At the PBEsol level, Ga5 In1 N6 (P31m) shows a unit cell volume of 143.7 Å³ and a number of formula units Z of 1. At the PBEsol level, YSc3CNS2 (C2/m) shows a unit cell volume (Z = 4) of 488.2 Å³ and a volume per atom of 15.26 Å³. At the PET-MAD-S 1.6 (machine-learned potential) level, N6 S2 Sn6 Te1 (P-31m) shows a unit cell volume (15 atoms) of 237.2 Å³. According to MS1, Au2 Ga1 Mg1 (Fm-3m) has a unit cell volume of 264.7 Å³, a number of formula units Z of 4 and a volume per atom of 16.54 Å³.